Computed values

tetragonal Ni₂PtGe (I4/mcm, tetragonal)
functional: DFT-PBE
density ρ: 12.32 g/cm^3
formation energy with respect to competing phases: -1 meV atom⁻¹
cohesive energy Ec: 5.00 eV per atom
density of states at the Fermi level: 0.35 per eV per atom